Simulation summary

r²SCAN+rVV10 predicts that Li2GeS3 (Cc) has a largest longitudinal-mode acousto-optic figure of merit of 13.42 10⁻¹⁵ s³/kg, a Brillouin figure (n⁷p²/ρv)_max of 375.9 10⁻⁹ m² s/kg, a pressure coefficient of the mean refractive index of 14.41 10⁻³ per GPa and a max. stress optical coefficient (SOC) of 23.2 per TPa.

r²SCAN+rVV10 gives InNb3O9 (P21) a largest longitudinal-mode acousto-optic figure of merit of 26.51 10⁻¹⁵ s³/kg, a Brillouin figure (n⁷p²/ρv)_max of 963.2 10⁻⁹ m² s/kg, a pressure coefficient of the mean refractive index of 4.53 10⁻³ per GPa and a max. stress optical coefficient (SOC) of 18.5 per TPa.